Calculated properties

Q: What does r2SCAN+rVV10 give for tetragonal NdBiBr (P4/nmm)?
A: The maximum plasma frequency over all directions is 4.86 eV and the plasma frequency anisotropy (ω_p,max − ω_p,min) is 3.76 eV.